Simulation summary

Crystal & Space group & Method & Remark & S$_{undoped}$(600 K) [uV/K] & S$_{undoped}$(900 K) [uV/K] \\
\hline
rhombohedral tungsten telluride & R3m & r²SCAN with spin–orbit coupling & The undoped crystal's own electrons and holes change the coefficient by 10 μV/K or more up to 10¹⁹ per cm³ at 900 K, and the second set's often at heavier doping and lower temperature too. Those values hang on the gap, and on giving electrons and holes the same relaxation time. r2SCAN usually makes a gap too narrow. HSE06 gives these bands a gap of 0.96 eV & -100 & -109 \\